[DFT-r2SCAN] SrLaMg10 [Pmmm]: unscreened plasma energy of the conduction electrons = 3.64 eV, smallest principal value of unscreened ħω_p = 3.07 eV, lowest plasmon energy ħω_pl = 10.09 eV, plasmonic quality factor −ε1/ε2 at 633 nm = 0.75, αs (opaque sample) = 30 %, T_vis of a 10 nm film = 24 %
[PBEsol+DMFT at 600 K with a fixed double counting] NiSi [Pmmn]: proportion of states on the magnetic ions at the poorer edge of the DMFT band gap, defined as 0 if the gap is absent or set by a broad band = 0.00 %
[DFT-r2SCAN] GaIrO4 [P21/c]: resistivity × MFP, worst axis = 438 ×10⁻¹⁶ Ω m²
[DFT-r2SCAN] CuZn2F6 [P21/c]: single-axis rms displacement u_rms (Cu, 298 K) = 0.098 angstrom, single-axis rms displacement u_rms (Zn, 298 K) = 0.097 angstrom, single-axis rms displacement u_rms (F, 298 K) = 0.115 angstrom
[r²SCAN with HSE06 band edges] KGeO(PO4) [Pna21], K vacancy, site 4a at 0.11 0.19 0, in the growth that favours it most (remark: further charges may be stable): ΔHf (EF = E_VBM + Eg/2) = 0.04 eV
[r²SCAN with HSE06 band edges] Cu2HfTe2Se [C2/m], N_Te, site 4i at 0.42 0 0.63, in the growth that favours it most: energy of formation for net charge 0 with the electron chemical potential at the VBM = 2.99 eV, energy of formation for net charge -1 with the electron chemical potential at the VBM = 3.02 eV
[DFT-r2SCAN] Ba4Pd3Ge [Pmm2]: lightness (L*) = 71, a* = -1, b* = 2, CIELAB chroma C* = 2
[DFT-r2SCAN] ZrNiGe [Pnma], (100) surface, a half-occupied layer of Zr termination above a half-occupied layer of Zr and Ni: Zr surface-atom displacement along the outward normal, referenced to the slab center = -0.27 angstrom